Simulation summary

[PBE] LiSrAl3N4 (strontium lithium nitridoaluminate) [No. 2]: volume of the unit cell (Z = 4) = 421.9 Å³
[r2SCAN] Ho6Ni13Ga3 [Cmcm]: volume of the unit cell (Z = 4) = 1343 Å³
[PBEsol] PdPt2Al4 [No. 12]: volume of the unit cell (Z = 2) = 215.7 Å³
[r2SCAN] Ni3Cu13 [No. 38]: volume of the unit cell = 358.4 Å³, number of formula units Z = 2
[PBEsol] ordered RuGe0.125Si0.875 [No. 8]: volume of the unit cell = 430.1 Å³, number of atoms in the cell = 32, volume per atom = 13.44 Å³
[r2SCAN] Ni8Ir2Zn8PbTe2 [I4/mmm]: volume of the unit cell = 615.3 Å³, number of atoms in the cell = 42
[vdW-DF2] BeAl6O10 (beryllium hexaaluminate) [No. 14]: volume of the unit cell = 1251 Å³, number of formula units Z = 8
[r2SCAN+rVV10] Ba2HfTe2Se2 [No. 55]: volume of the unit cell (Z = 2) = 475.3 Å³
[r2SCAN] Pt2Ga2O7 [No. 227]: volume of the unit cell (Z = 8) = 902.9 Å³, volume per atom = 10.26 Å³
[r2SCAN] KNaGe2H6 [Cm]: volume of the unit cell = 321.4 Å³, number of formula units Z = 2
[vdW-DF-C09] Ge2SbGaS5 [No. 156]: volume of the unit cell (Z = 1) = 184.7 Å³
[PBE] HgZnSSe [Pmm2]: volume of the unit cell = 100.5 Å³, number of formula units Z = 1
[HSE06] trirutile-type Al2TeO6: volume of the unit cell = 172.3 Å³, number of atoms in the cell = 18
[r2SCAN+rVV10] La4SnTe3 [No. 139]: volume of the unit cell (16 atoms) = 547.5 Å³
[r2SCAN+rVV10] Y2O2Te [P-3m1]: volume of the unit cell (5 atoms) = 94.10 Å³
[r2SCAN] θ-tantalum nitride: volume of the unit cell (Z = 1) = 21.63 Å³, volume per atom = 10.82 Å³
[PET-OMAD-S (machine-learned potential)] Rb5H3Cl2 [No. 12]: volume of the unit cell (Z = 2) = 595.1 Å³
[LDA] NiCuAl2 [No. 187]: volume of the unit cell = 49.39 Å³, number of atoms in the cell = 4, volume per atom = 12.35 Å³
[HSE06] Nb2GaC (niobium gallium carbide) [No. 160]: volume of the unit cell (hexagonal axes) = 171.2 Å³, number of formula units Z = 3
[OFR2] Hf2Ti2CN [Cmmm]: volume of the unit cell (12 atoms) = 168.9 Å³
[PBEsol] Cd2GeO4 (cadmium orthogermanate) [No. 122]: volume of the unit cell (Z = 4) = 402.0 Å³
[r2SCAN+rVV10] Sr2MgP2 [Cmc21]: volume of the unit cell (Z = 4) = 533.0 Å³
[PET-OMat-S (machine-learned potential)] Ru2Rh2Cu2AlGa [No. 99]: volume of the unit cell = 107.1 Å³, number of formula units Z = 1
[AM05] CaNi2Si2 [No. 139]: volume of the unit cell (10 atoms) = 148.7 Å³
[HSE06] BeHg3Te4 [No. 121]: volume of the unit cell (Z = 2) = 503.4 Å³
[LDA] Rb2NaLiBr4 [P4mm]: volume of the unit cell = 243.8 Å³, number of atoms in the cell = 8
[GFN1-xTB (tight binding)] SiGe [No. 15]: volume of the unit cell = 369.6 Å³, number of formula units Z = 8
[r2SCAN+rVV10] Ca2CoSi [Fmm2]: volume of the unit cell = 412.2 Å³, number of formula units Z = 4
[PBEsol] In3GaAl4Sb7As [Pm]: volume of the unit cell (16 atoms) = 485.2 Å³
[PBEsol] La2ScTaO7 [No. 65]: volume of the unit cell (Z = 2) = 307.6 Å³
[WC] Nb3As [No. 223]: volume of the unit cell = 131.7 Å³, number of atoms in the cell = 8
[PBEsol] Ba5Nb4O15 [P-3m1]: volume of the unit cell (24 atoms) = 337.3 Å³, volume per atom = 14.05 Å³